Ni$_{5}$Ga$_{3}$ in contact with F-terminated diamond(110) by r2SCAN with HSE06 band edges (remark: this method failed its lab check) -> electron barrier 0.70 eV, hole barrier 4.59 eV
tetragonal MoO$_{2}$(101) on a NbSb$_{2}$(20$\bar{1}$) substrate by r2SCAN+rVV10 -> work of separation 1.18 J/m², shortest distance across 2.04 Å
C$_{9}$H$_{7}$BrCuN$_{3}$O$_{2}$ (P$\bar{1}$) by r2SCAN+rVV10 -> elastic constant (C11) 32.4 GPa, elastic constant (C12) 18.0 GPa, elastic constant (C13) 27.6 GPa, elastic constant (C22) 24.5 GPa, elastic constant (C23) 27.1 GPa, elastic constant (C33) 59.8 GPa
Al$_{15}$Au$_{3}$Cu$_{2}$La$_{5}$ (I4mm) by r²SCAN -> absorption of a small sphere in water (400 to 700 nm) 13 μm²/μm³, absorption of a small sphere in water (700 to 1350 nm) 4.5 μm²/μm³